tetragonal Ag1 Ge1 In1 Te4 in I-4 by DFT (PBEsol) => conventional cell volume (Z = 2) 458.7 Å³
cubic La1 Si2 in P4$_{1}$32 by MACE-MPA-0 (machine-learned potential) => cell volume V 267.3 Å³, number of formula units Z 4
monoclinic Hf1 Ir2 Si4 Ti1 in Pm by r2SCAN meta-GGA => unit cell volume 117.7 Å³, number of formula units Z 1
tetragonal Mg1 O3 Ti1 in P4mm by DFT (PBEsol) => volume of the conventional unit cell 61.13 Å³, number of formula units Z 1
tetragonal Cd1 Pb3 Te4 in P4/mmm by PET-OMat-S (machine-learned potential) => volume of the unit cell 271.3 Å³, number of formula units Z 1
rhombohedral In1 O3 Sb1 in R3m by r2SCAN meta-GGA => unit cell volume (hexagonal axes, Z = 3) 236.8 Å³
hexagonal N2 Se1 Zr2 in P6$_{3}$/mmc by r2SCAN meta-GGA => volume of the conventional unit cell 153.2 Å³, number of atoms in the cell 10
tetragonal ordered Sn$_{0.5}$Ge$_{2.5}$Pb$_{2}$ in I-4m2 by SevenNet-0 (machine-learned potential) => unit cell volume 661.8 Å³, number of atoms in the cell 20